With PBEsol, we obtain for Pb3MgSnTe5 (R3m) a V/N of 31.5 Å^3/atom.

With r2SCAN+rVV10, we obtain for SrAg2RuCl8 (P-1) an effective mass of electrons in the [10−1] direction of 2.6 m_e and an effective electron mass at 26° to the b* axis of 8.8 m_e.

With HSE06, we obtain for the random-alloy phase of GaSb1−xAsx (x = 0.244) (F-43m) a calculated E_gap with SO coupling of 0.63 eV and a calculated band-gap bowing of 1.08 eV.

With r2SCAN, we obtain for B5N3As2 (Cm) a calculated lowest direct bandgap of 0.534 eV.

Calculations on H vacancy in LiCa7Ge3H3 (Pnma) (site 4c at 0.25 0.25 0.04) with DD-RSH-CAM yield a (+/0) charge transition level above the VBM of 0.57 eV, a (+/0) charge transition level below the CBM of 0.67 eV, a (0/-) charge transition level above the VBM of 1.16 eV and a (0/-) charge transition level below the CBM of 0.08 eV.

Calculations on CsYbInSe3 (Cmcm) with r2SCAN+rVV10 yield a plasma frequency of 1.11 eV, an RMS Fermi velocity of 1.55 ×10⁵ m/s, an interconnect figure of merit ρλ of 115 ×10⁻¹⁶ Ω m², a minimum plasma frequency of 0.29 eV, a largest intraband plasma frequency of 1.65 eV and a ρ_0λ along the best axis of 50.8 ×10⁻¹⁶ Ω m².

With r2SCAN, we obtain for Sc3AgAl2 (P4/mmm) a width of the photon-energy range with hyperbolic dispersion of 0.00 eV and a mean imaginary dielectric constant ε₂ due to interband transitions at wavelengths of 800 to 2500 nm of 29.

With HSE03, we obtain for the (100) surface of IrB2 (Pmmn) (7.8 Å film) a calculated electronic band gap of 0.00 eV.

Calculations on Sc4Pt3Ga(11-20) surface (R-3m) (6.9 Å film) with r2SCAN yield an electronic density of states near the Fermi level (within about 0.2 eV) of 0.608 states/eV per atom.

With MACE-MPA-0 (machine-learned potential), we obtain for ordered HgS0.4Se0.2Te0.4 (C2/m) a lowest Γ-point phonon frequency excluding acoustic modes (imaginary reported as negative) of -41.43 1/cm.

With r2SCAN, we obtain for Na3OsO4(OH)2 (P21/m) a nearest-neighbour bond length d(O–H) of 0.97 Å, a nearest-neighbour bond length d(Os–O) of 1.77 Å and a nearest-neighbour bond length d(Na–O) of 2.29 Å.

With r2SCAN+rVV10, we obtain for Si0.32Te0.63Se0.05 glass (remark: a learned potential made the glass) a mean Z*_Se of -1.52 e, a mean Z*_Si of 1.81 e and a mean Z*_Te of -0.81 e.

With r2SCAN, we obtain for PtSc7B24O48 (P1) a V/N of 11.3 Å^3/atom.

Calculations on LaYAgCu(110) surface (P4mm) (5.0 Å film) with HISS yield a work function φ of 2.98 eV.

Calculations on Ru on the Zr site in t-ZrO2 with DD-RSH-CAM (remark: further charges may be stable) yield a (4+/+) charge transition level above the VBM of 1.56 eV, a (4+/+) charge transition level below the CBM of 5.10 eV, a (+/0) charge transition level above the VBM of 3.00 eV, a (+/0) charge transition level below the CBM of 3.66 eV, a (0/-) charge transition level above the VBM of 3.10 eV and a (0/-) charge transition level below the CBM of 3.56 eV.

With r2SCAN+rVV10, we obtain for Rb6ReP4 (P63mc) a ⟨q_Bader⟩(Rb) of 0.70 e, a ⟨q_Bader⟩(Re) of 0.52 e and a ⟨q_Bader⟩(P) of -1.16 e.

Calculations on Ni2Ir (C2/m) with r2SCAN yield a resistivity × MFP, worst axis of 14.9 ×10⁻¹⁶ Ω m² and a degree of spin polarization of the current of 24 %.

Calculations on ScCo2RuC(101) surface (P4/mmm) (terminated by ScCoC over CoRu and, on the other side, terminated by CoRu over ScCoC) with r2SCAN yield a mean specific surface energy of 2.68 J/m2 and an average of the principal surface stresses (mean of both faces, tension positive) of 2.8 N/m.

With r2SCAN+rVV10, we obtain for NaBaSbS3 (P21/c) an effective mass m_n* for electrons 2° away from the a axis of 0.25 m_e, an effective mass of electrons along the crystallographic b axis of 2.2 m_e and an electron effective mass at 2° from c* of 3.9 m_e.

With r2SCAN, we obtain for Tb2Ni3Si5 (Ibam) a formation energy per atom of -0.82 eV per atom.

Calculations on amorphous Si38Ge28Te34 with r2SCAN with HSE06's shift (remark: a learned potential made the glass) yield a refractive index n at λ = 1550 nm of 4.156.

With r2SCAN, we obtain for ordered SrRh2Sn1.5Ge0.5 (P-4m2) a shear modulus μ of 30.4 GPa, a Young's modulus E of 82.9 GPa, a Poisson's ratio ν of 0.36, a D_calc of 7.87 g cm⁻³, a bulk modulus (K) of 102 GPa and a universal anisotropic index of 0.15.

Calculations on K2PbNiO4 (C2) with HSE06 yield a calculated electronic band gap of 1.76 eV.

With PBE0, we obtain for trirutile CoSb2O6 a θ_Debye of 586 K.